{"formula": "Pt3Ir2V3", "sg": "Immm", "xc": "r²SCAN", "stiffness matrix element C11 [GPa]": 404, "stiffness matrix element C12 [GPa]": 200, "stiffness matrix element C13 [GPa]": 180, "stiffness matrix element C22 [GPa]": 386, "stiffness matrix element C23 [GPa]": 181, "stiffness matrix element C33 [GPa]": 340}
{"formula": "NiVTi2", "sg": "P4/mmm", "xc": "PET-OMat-S (machine-learned potential)", "shear modulus (VRH average) [GPa]": 29.77, "Young's modulus E in the Hill approximation [GPa]": 83.38, "elastic tensor component C11 [GPa]": 162.0, "elastic tensor component C12 [GPa]": 151.9, "elastic tensor component C13 [GPa]": 110.0, "elastic tensor component C33 [GPa]": 190.2}
{"formula": "BePbSb2", "sg": "I-42d", "xc": "PET-OMAD-S (machine-learned potential)", "B_0 [GPa]": 46}
{"formula": "Ag2AsS3", "sg": "Imm2", "case": "(100)-plane biaxial strain: -4.5%, cell clamped out of plane", "xc": "r²SCAN", "remark": "without LO-TO splitting", "top zone-centre optical mode [cm⁻¹]": 397}
{"formula": "CdK2GeSe4", "sg": "I-4", "xc": "r2SCAN+rVV10", "electron band mass [m₀]": 0.32}
{"formula": "Mo2PrSbO9", "sg": "C2/c", "xc": "r²SCAN", "occupation n_5d per Pr atom": 1.1, "occupied Pr 5d band centre relative to the VBM [eV]": -3.32, "occupation n_4d per Mo atom": 3.4, "occupied Mo 4d band centre relative to the VBM [eV]": -4.20, "occupation n_5s per Sb atom": 1.5, "occupied Sb 5s band centre relative to the VBM [eV]": -5.65}
{"formula": "BN", "sg": "F-43m", "case": "S on N's site next to a vacancy of B", "xc": "PBE0", "remark": "S_N–v_B(0) has rearranged away from the named sites", "E_b (positive if bound) for (S(N)–V(B))[0] from S(N)[1+] + V(B)[1-] [eV]": 3.91}
{"formula": "FeNi2S4", "sg": "C2/m", "xc": "GGA-PBEsol", "remark": "doubtful: it relaxed to a cell whose proportions differ from the given one's by over 8%", "heat of formation [eV atom⁻¹]": -0.5}